Within r2SCAN meta-GGA, a (312̄)-oriented Y₅SiTe₄ surface (C2/m, #12) is found to have a NH₃ adsorption energy ΔE_ads in the molecular state from r2SCAN of -1.04 eV. Within r2SCAN with spin–orbit coupling, n-type carriers in Ba₂WS₅ (I4mm, #107) (remark: The undoped crystal's own electrons and holes change the coefficient by 10 μV/K or more up to 10¹⁸ per cm³ at 600 K and up to 10¹⁹ at 900 K, and the second set's often at heavier doping and lower temperature too. Those values hang on the gap, and on giving electrons and holes the same relaxation time. r2SCAN usually makes a gap too narrow. HSE06 gives these bands a gap of 1.20 eV) is found to have a Seebeck coefficient at 300 K and a carrier concentration of 1e+18 cm⁻³ of -499 uV/K, a Seebeck coefficient at 300 K and a carrier concentration of 1e+19 cm⁻³ of -303 uV/K, a Seebeck coefficient at 300 K and a carrier concentration of 1e+20 cm⁻³ of -128 uV/K and a Seebeck coefficient at 300 K and a carrier concentration of 1e+21 cm⁻³ of -37 uV/K. InGa2AlSb2As2 (Cm) (-1% uniaxial strain along [001]) was studied in SevenNet-0 (machine-learned potential), where its volume equals 28.1 Å³/atom. Within r2SCAN meta-GGA, tantalum pentoxide (Ta₂O₅) (Cm, #8) is found to have a bulk/shear modulus ratio of 1.88, a longitudinal wave velocity of 5.56 km/s, a shear wave velocity of 3.10 km/s, a Debye-averaged speed of sound of 3.46 km/s, a Debye temperature θD of 440 K and a κ_min of 1.2 W/m-K. When Ta2O5 (phase not stated) is measured, the longitudinal speed of sound is 4.8 km/s (textured sputtered film, surface acoustic waves) and the transverse speed of sound is 2.6 km/s (textured polycrystalline sputtered film). Within r2SCAN+rVV10, La₄AsSe₂S (P2/m, #10) is found to have a stiffness coefficient c44 of 63.9 GPa, a stiffness coefficient c55 of 63.0 GPa, a stiffness coefficient c66 of 44.2 GPa, a stiffness coefficient c15 of -26.7 GPa, a stiffness coefficient c25 of 27.2 GPa and a stiffness coefficient c35 of 0.6 GPa. Within r2SCAN+rVV10, Na3PmTb2Se6 (C2/m) is found to have an electron effective mass along a of 0.44 mₑ, an electron effective mass along b of 0.44 mₑ and a me* (⊥ ab) of 0.64 mₑ. Ir-193 Mossbauer data on Ca₂ScIr₄Ge₃ (P4̄m2, #115) was studied in r2SCAN meta-GGA, where its mean isomer shift δ with respect to metallic iridium equals 0.41 mm/s. Within MACE-MPA-0 (machine-learned potential), In2Al4As5Bi (P3m1) (-1.5% biaxial strain in the (0001) plane) is found to have an E(ε) − E(0) of 4.414 meV per atom and an average of the two in-plane principal stresses (tension taken as positive) of -1.801 GPa.